{"formula": "Ti2NbC2", "sg": "C2/c", "xc": "r2SCAN", "elastic constant (C46) [GPa]": 22.9}
{"formula": "YBiO₂Se", "sg": "P2₁/m, monoclinic", "xc": "r2SCAN", "elastic constant (C11) [GPa]": 132, "elastic constant (C12) [GPa]": 57.4, "elastic constant (C13) [GPa]": 55.6, "elastic constant (C22) [GPa]": 151, "elastic constant (C23) [GPa]": 69.5, "elastic constant (C33) [GPa]": 154}
{"formula": "Ba2SrIn2Sb4", "sg": "C2/m", "xc": "r2SCAN+rVV10", "elastic constant (C44) [GPa]": 13.9, "elastic constant (C55) [GPa]": 18.8, "elastic constant (C66) [GPa]": 21.3, "elastic constant (C15) [GPa]": -0.7, "elastic constant (C25) [GPa]": -1.8, "elastic constant (C35) [GPa]": 3.2}
{"formula": "C₁₀H₁₀N₄OS", "sg": "P-1, triclinic", "xc": "r2SCAN+rVV10", "elastic constant (C44) [GPa]": 7.1, "elastic constant (C55) [GPa]": 10.3, "elastic constant (C66) [GPa]": 23.6, "elastic constant (C14) [GPa]": 1.1, "elastic constant (C15) [GPa]": 0.6, "elastic constant (C16) [GPa]": -22.1}
{"formula": "La₂Ir₃Pd₂B₄", "sg": "Fmmm, orthorhombic", "xc": "r2SCAN", "elastic constant (C44) [GPa]": 79.7, "elastic constant (C55) [GPa]": 71.0, "elastic constant (C66) [GPa]": 58.4}
{"formula": "MnIn₂AlS₆", "sg": "C2/c, monoclinic", "xc": "r2SCAN", "elastic constant (C46) [GPa]": 10.1}
{"formula": "MoMn₂Ni₉", "sg": "P4/mmm, tetragonal", "xc": "r2SCAN", "elastic constant (C11) [GPa]": 294, "elastic constant (C12) [GPa]": 164, "elastic constant (C13) [GPa]": 161, "elastic constant (C33) [GPa]": 289, "elastic constant (C44) [GPa]": 142, "elastic constant (C66) [GPa]": 142}
{"formula": "ScZrInAl", "sg": "P4mm, tetragonal", "xc": "r2SCAN", "elastic constant (C11) [GPa]": 121, "elastic constant (C12) [GPa]": 69.7, "elastic constant (C13) [GPa]": 70.1, "elastic constant (C33) [GPa]": 137, "elastic constant (C44) [GPa]": 74.5, "elastic constant (C66) [GPa]": 41.3}
{"formula": "Co₄Si₅", "sg": "P2₁/m, monoclinic", "xc": "r2SCAN", "elastic constant (C44) [GPa]": 146, "elastic constant (C55) [GPa]": 142, "elastic constant (C66) [GPa]": 132, "elastic constant (C15) [GPa]": -10.6, "elastic constant (C25) [GPa]": -3.3, "elastic constant (C35) [GPa]": -3.1}
{"formula": "BiMg₂MnO₆", "sg": "R3, rhombohedral", "xc": "r2SCAN+U", "elastic constant (C11) [GPa]": 276, "elastic constant (C12) [GPa]": 109, "elastic constant (C13) [GPa]": 96.2, "elastic constant (C33) [GPa]": 229, "elastic constant (C44) [GPa]": 82.6, "elastic constant (C14) [GPa]": 3.0}
{"formula": "CaCoTe₂O₈", "sg": "Cmmm, orthorhombic", "xc": "r2SCAN+U", "elastic constant (C44) [GPa]": 40.3, "elastic constant (C55) [GPa]": 111, "elastic constant (C66) [GPa]": 16.7}
{"formula": "Li2CN2", "sg": "I4/mmm", "xc": "r2SCAN", "elastic constant (C11) [GPa]": 65.9, "elastic constant (C12) [GPa]": 31.0, "elastic constant (C13) [GPa]": 44.0, "elastic constant (C33) [GPa]": 147, "elastic constant (C44) [GPa]": 5.9, "elastic constant (C66) [GPa]": 35.7}
{"formula": "Na₂NiFeF₇ weberite", "xc": "r2SCAN+U", "elastic constant (C11) [GPa]": 125, "elastic constant (C12) [GPa]": 50.1, "elastic constant (C13) [GPa]": 32.9, "elastic constant (C22) [GPa]": 112, "elastic constant (C23) [GPa]": 45.7, "elastic constant (C33) [GPa]": 103}
{"formula": "FeH₂C₈O₈F₁₂", "sg": "P-1, triclinic", "xc": "r2SCAN+U+rVV10", "elastic constant (C44) [GPa]": 4.9, "elastic constant (C55) [GPa]": 7.2, "elastic constant (C66) [GPa]": 11.0, "elastic constant (C14) [GPa]": 1.8, "elastic constant (C15) [GPa]": -1.7, "elastic constant (C16) [GPa]": -1.4}
{"formula": "Ca2SnMoO6", "sg": "P21/c", "xc": "r2SCAN", "elastic constant (C11) [GPa]": 255, "elastic constant (C12) [GPa]": 143, "elastic constant (C13) [GPa]": 103, "elastic constant (C22) [GPa]": 297, "elastic constant (C23) [GPa]": 108, "elastic constant (C33) [GPa]": 301}
{"formula": "CrO₃", "sg": "Ama2, orthorhombic", "xc": "r2SCAN+rVV10", "elastic constant (C11) [GPa]": 110, "elastic constant (C12) [GPa]": 12.0, "elastic constant (C13) [GPa]": 9.6, "elastic constant (C22) [GPa]": 24.2, "elastic constant (C23) [GPa]": 14.0, "elastic constant (C33) [GPa]": 30.4}
{"formula": "KPrPdO₃", "sg": "C2/m, monoclinic", "xc": "r2SCAN", "elastic constant (C46) [GPa]": 2.7}
{"formula": "La₃RhSn₃", "sg": "C2/m, monoclinic", "xc": "r2SCAN", "elastic constant (C44) [GPa]": 36.3, "elastic constant (C55) [GPa]": 21.8, "elastic constant (C66) [GPa]": 26.0, "elastic constant (C15) [GPa]": -4.4, "elastic constant (C25) [GPa]": 4.3, "elastic constant (C35) [GPa]": 1.3}
{"formula": "CaFe₂Si₄O₁₂", "sg": "C2, monoclinic", "xc": "r2SCAN+U", "elastic constant (C11) [GPa]": 208, "elastic constant (C12) [GPa]": 77.2, "elastic constant (C13) [GPa]": 62.6, "elastic constant (C22) [GPa]": 191, "elastic constant (C23) [GPa]": 74.9, "elastic constant (C33) [GPa]": 271}
{"formula": "Sb₂O₃", "sg": "C2/m, monoclinic", "xc": "r2SCAN+rVV10", "elastic constant (C44) [GPa]": 16.0, "elastic constant (C55) [GPa]": 6.6, "elastic constant (C66) [GPa]": 3.2, "elastic constant (C15) [GPa]": -3.7, "elastic constant (C25) [GPa]": 4.1, "elastic constant (C35) [GPa]": -1.2}
{"formula": "C₁₂H₂₄Si₃", "sg": "Fdd2, orthorhombic", "xc": "r2SCAN+rVV10", "elastic constant (C11) [GPa]": 14.3, "elastic constant (C12) [GPa]": 6.1, "elastic constant (C13) [GPa]": 8.0, "elastic constant (C22) [GPa]": 9.5, "elastic constant (C23) [GPa]": 7.2, "elastic constant (C33) [GPa]": 14.9}
{"formula": "Y₃Zn₄Si₄", "sg": "Immm, orthorhombic", "xc": "r2SCAN", "elastic constant (C44) [GPa]": 62.9, "elastic constant (C55) [GPa]": 67.4, "elastic constant (C66) [GPa]": 61.4}
{"formula": "Ga₂TeS₂", "sg": "Cc, monoclinic", "xc": "r2SCAN+rVV10", "elastic constant (C44) [GPa]": 20.8, "elastic constant (C55) [GPa]": 20.9, "elastic constant (C66) [GPa]": 17.7, "elastic constant (C15) [GPa]": -2.4, "elastic constant (C25) [GPa]": -0.5, "elastic constant (C35) [GPa]": -1.9}
{"formula": "Ca₂CoHfO₆", "sg": "P2₁/c, monoclinic", "xc": "r2SCAN+U", "elastic constant (C44) [GPa]": 103, "elastic constant (C55) [GPa]": 88.8, "elastic constant (C66) [GPa]": 102, "elastic constant (C15) [GPa]": -1.1, "elastic constant (C25) [GPa]": 4.1, "elastic constant (C35) [GPa]": -2.7}
{"formula": "CaLaMgTaO6", "sg": "Pc", "xc": "r2SCAN", "elastic constant (C11) [GPa]": 276, "elastic constant (C12) [GPa]": 101, "elastic constant (C13) [GPa]": 107, "elastic constant (C22) [GPa]": 244, "elastic constant (C23) [GPa]": 98.6, "elastic constant (C33) [GPa]": 253}
{"formula": "Ba2Zn4InAl3", "sg": "P-4m2", "xc": "r2SCAN", "elastic constant (C11) [GPa]": 99.5, "elastic constant (C12) [GPa]": 14.3, "elastic constant (C13) [GPa]": 37.5, "elastic constant (C33) [GPa]": 83.8, "elastic constant (C44) [GPa]": 37.2, "elastic constant (C66) [GPa]": 27.6}
{"formula": "TlSCN", "sg": "Pbcm, orthorhombic", "xc": "r2SCAN", "elastic constant (C44) [GPa]": 9.2, "elastic constant (C55) [GPa]": 8.7, "elastic constant (C66) [GPa]": 11.2}
{"formula": "BaSe2O5", "sg": "P21/c", "xc": "r2SCAN", "elastic constant (C46) [GPa]": 3.8}
{"formula": "MoN₂F₄", "sg": "P-1, triclinic", "xc": "r2SCAN+U+rVV10", "elastic constant (C44) [GPa]": 1.7, "elastic constant (C55) [GPa]": 4.5, "elastic constant (C66) [GPa]": 14.0, "elastic constant (C14) [GPa]": 0.2, "elastic constant (C15) [GPa]": 0.2, "elastic constant (C16) [GPa]": 1.6}
{"formula": "α-Sm₂S₃", "xc": "r2SCAN", "elastic constant (C44) [GPa]": 40.5, "elastic constant (C55) [GPa]": 43.3, "elastic constant (C66) [GPa]": 46.7}
{"formula": "W2SeS3", "sg": "Pm", "xc": "r2SCAN+rVV10 and r2SCAN", "elastic constant (C11) [GPa]": 241, "elastic constant (C12) [GPa]": 54.7, "elastic constant (C13) [GPa]": 12.8, "elastic constant (C22) [GPa]": 242, "elastic constant (C23) [GPa]": 12.3, "elastic constant (C33) [GPa]": 43.6}
{"formula": "HfZrPt", "sg": "Pnma, orthorhombic", "xc": "r2SCAN", "elastic constant (C44) [GPa]": 55.5, "elastic constant (C55) [GPa]": 46.3, "elastic constant (C66) [GPa]": 64.9}